| Formula | Symmetry | Functional | Remark | Result |
|---|---|---|---|---|
| Tl2TeS3 | Pnma | r²SCAN | - | magnetic moment 0.00 μB per formula unit |
| Hf3FeCo2 | P-3m1 | TASK | another spin order may be lower | total spin moment per formula unit 2.06 μB |
| LaZrAs | P4/nmm | r²SCAN | the magnetic order is undecided | magnetic moment 0.00 μB per formula unit |
| BaAlGeBi | I4/mmm | r²SCAN | - | net moment per formula unit 0.00 μB |
| LuSbS3 | P2_1/m | r2SCAN+D4 | - | total magnetic moment per formula unit 0.00 μ_B |
| Cs3VSe4 | Pnma | r2SCAN+rVV10 | - | total magnetic moment per formula unit 0.00 μ_B |
| NiH2F6 | C2/c | r2SCAN+U | - | total magnetic moment 0.00 μB/formula unit |
| WTi2O6 | P-31m | SCAN | - | total spin moment 1.99 μB per formula unit |
| Sc(HF2)F2 | R3 | r²SCAN | - | magnetic moment 0.00 μB per formula unit |
| Li3Sb(OH)6Cl2 | C2 | r2SCAN+rVV10 | - | total spin moment 0.00 μB/formula unit |
| CaVIrGe2 | I-4m2 | BLYP | another spin order may be lower | magnetic moment per formula unit 0.74 μB |
| HfCoZnAl4 | P4/mmm | r²SCAN | - | total magnetic moment per formula unit 0.00 μ_B |
| NiGa2Se4 | I-4 | LDA | another spin order may be lower | total magnetic moment 1.28 μB per formula unit |
| CoSnCl6 | R-3 | PBEsol+SOC | another spin order may be lower | magnetic moment per formula unit 2.99 μB |
| Ra3RhO6 | C2/m | r²SCAN | - | total magnetic moment per formula unit 0.00 μ_B |
| OsPd8 | I4/mmm | GGA-PBEsol | doubtful: two programs disagree under PBEsol; another spin order may be lower | magnetic moment per formula unit 1.39 μB |